Computed values

The point defect V_Sb in rhombohedral antimony(III) iodide (assuming phase equilibrium with the bulk decomposition products) was studied in r²SCAN+rVV10 with HSE06 band edges (remark: further charges may be stable), where its formation energy E_f of the defect with charge +1 for a Fermi level at the top of the valence band equals 2.28 eV, its formation energy E_f of the defect with charge 0 for a Fermi level at the top of the valence band equals 2.86 eV, its formation energy E_f of the defect with charge -1 for a Fermi level at the top of the valence band equals 3.36 eV, its formation energy E_f of the defect with charge -2 for a Fermi level at the top of the valence band equals 3.85 eV and its formation energy E_f of the defect with charge -3 for a Fermi level at the top of the valence band equals 4.67 eV.

The point defect Nd_Zr in ordered Hf0.25Zr0.75O2 (space group I-42m) (2b site (0, 0, 0.5), under growth conditions most favorable to the defect) was studied in r²SCAN with HSE06 band edges, where its formation energy E_f of the defect with charge +1 for a Fermi level at the top of the valence band equals 1.04 eV and its formation energy E_f of the defect with charge -1 for a Fermi level at the top of the valence band equals 2.99 eV.